DFT results

HSE06 hybrid DFT gives Sc$_{3}$Te$_{2}$Se$_{2}$ (space group C2/m, monoclinic) a volume of the conventional unit cell of 352.4 Å³ and a number of formula units Z of 2. r2SCAN+D4 predicts that MnPS3 (space group C2/m) has a volume of the conventional unit cell of 410.0 Å³, a number of formula units Z of 4 and a volume per atom of 20.50 Å³.